Computed values

geikielite (MgTiO3)
functional: PBEsol
remark: doubtful
electron band mass: 3.35 m₀

ThNI (space group R-3m, rhombohedral)
functional: r2SCAN+rVV10
electron band mass: 0.68 m₀

c-BAs
functional: GFN1-xTB (tight binding)
electron band mass: 0.35 m₀

2H-WS2 (space group P63/mmc, hexagonal), 2D slab, 2 ML
functional: rev-vdW-DF2
electron band mass: 0.61 m₀